Calculated properties

With DFT-r2SCAN, we obtain for Se_Te in a sheet of I₆Li₂Te (site fraction 1/7) (remark: doubtful: it includes the strain energy of another functional's geometry) a ΔE_sub of 1.1 eV.
With PET-OMat-S+D3(BJ) (machine-learned potential), we obtain for Te substituting for I (site 3 of 4) in HgI2Cl in P1 (1 in 16) a ΔE_sub of 1.3 eV.
Calculations on Ag_Pd in δ-Al₃Pd₂ in P-3m1, no. 164 (site fraction 1/18) with DFT-HSE06 (remark: doubtful: it includes the strain energy of another functional's geometry) yield a ΔE_sub of 2.1 eV.
With optB86b-vdW, we obtain for Cl substituting for Se (next to 3 Pd) in PtPd2Te4Se2 in Cm (1 in 6) (remark: doubtful: it includes the strain energy of another functional's geometry) a ΔE_sub of -0.4 eV.
With r2SCAN+SOC, we obtain for Ta_Nb (12-fold site) in Nb₅Te₄ in I4/m, no. 87 (site fraction 1/15) (remark: doubtful: it includes the strain energy of another functional's geometry) a ΔE_sub of 0.2 eV.
Calculations on Zr_Nb (15-fold site) in Nb₆Zn₇ in R-3m, no. 166 (site fraction 1/24) with DFT-r2SCAN yield a ΔE_sub of -0.2 eV.
Calculations on Nb_Si (6-fold site) in BaO₉Si₄ in P-6c2, no. 188 (site fraction 1/8) with DFT-PBEsol yield a ΔE_sub of 1.5 eV.
With PET-OMAD-S (machine-learned potential), we obtain for In_Sn in Rh₂SnY in I4/mmm, no. 139 (site fraction 1/8) a ΔE_sub of 0.2 eV.